- Ag5SnZn [P4/mmm]: r²SCAN heat of formation 0.08 eV/atom